DFT results

With r2SCAN, we obtain for cubic potassium bismuthate [Pn-3] a net moment per formula unit of 0.00 μB.
With r2SCAN, we obtain for AgPdNbO4 [Pmna] a net moment per formula unit of 0.00 μB.
Calculations on rutile zinc difluoride with r2SCAN yield a net moment per formula unit of 0.00 μB.
Calculations on CaEuRu4P4 [P4/mmm] with r2SCAN yield a net moment per formula unit of 6.81 μB.